## TbSF (P4/nmm, #129)
MS-B86bl results
remark: other calculations of this phase find no net moment
net magnetic moment per formula unit: 6.00 μB